Calculated properties

V4Mo3Al in Im-3m, No. 229 by r²SCAN → unit cell volume 228.2 Å³, number of formula units Z 2
CdMgZn3STe4 in Cm, No. 8 by GGA-PBEsol → unit cell volume 562.1 Å³, number of formula units Z 2
ZrGe5As8 in I-4, No. 82 by PET-MAD-S 1.6 (machine-learned potential) → unit cell volume 631.7 Å³, number of formula units Z 2, volume per atom 22.56 Å³
BaAuIn2Ge in I4mm, No. 107 by r²SCAN → unit cell volume 259.2 Å³, number of atoms in the cell 10
SrV13O18 in P1 by r2SCAN+U → unit cell volume (Z = 1) 338.6 Å³, volume per atom 10.58 Å³
Mn14CrCo in P4/mmm, No. 123 by GGA-PBEsol → unit cell volume 165.9 Å³, number of atoms in the cell 16
CdHg2S2Se in Cmc21 by GGA-PBEsol → unit cell volume (Z = 4) 629.9 Å³
SrLaAlO4 in I4mm, No. 107 by GGA-PBEsol → unit cell volume 174.8 Å³, number of atoms in the cell 14
PbSi2N4 in I-42d, No. 122 by GGA-PBE → unit cell volume (Z = 4) 337.9 Å³, volume per atom 12.07 Å³
Co2RuSi2 in Pmma, No. 51 by r²SCAN → unit cell volume 122.6 Å³, number of formula units Z 2, volume per atom 12.26 Å³
MnNb2TeS3 in Pc, No. 7 by r2SCAN+rVV10 → unit cell volume 273.0 Å³, number of atoms in the cell 14
Zn2GeN2 in Pm, No. 6 by r²SCAN → unit cell volume 970.4 Å³, number of atoms in the cell 80